Simulation summary

Ba2N in R-3m was studied in revPBE, where its N(E) within ~0.2 eV of E_F equals 0.592 states/eV per atom and its Fermi velocity averaged over the Fermi surface equals 2.858 10⁵ m/s. Within DFT (PBE), CuZr in Cm (+3% biaxial strain in the (010) plane, other dimensions held) is found to have a N(E) within ~0.2 eV of E_F of 1.100 states/eV per atom, a strain energy of 23.51 meV/atom and an avg. in-plane stress (+ = tension) of 6.609 GPa.